Formula	Space group	Case	Method	Result
ordered HgSe0.5Te0.5	P3m1	-	r2SCAN meta-GGA	mass per unit volume 7.727 g/cm^3; average distance from each atom to its closest neighbor 2.733 Å; a-axis length 4.516 Å; lattice parameter c 29.58 Å; mean distance d_avg of the 4 nearest atoms from the Hg site 2.770 Å
rorisite (CaClF)	P4/nmm	(113) slab, outermost layer Cl, subsurface Ca	r2SCAN meta-GGA	outward displacement of the outermost Cl atoms relative to the slab centre -0.08 Å